Simulation summary

Compound, Symmetry, Method, Result
K2La2O(BO3)2, P21/c, HSE06, calculated least direct gap 5.89 eV; calculated band gap with spin-orbit coupling 5.87 eV
In2TeO6, P321, GW (G0W0 from r2SCAN), calculated least direct gap 3.61 eV; quasiparticle weight at valence top 0.77; quasiparticle weight at conduction bottom 0.84; calculated band gap with spin-orbit coupling 3.61 eV; calculated least direct gap with spin-orbit coupling 3.61 eV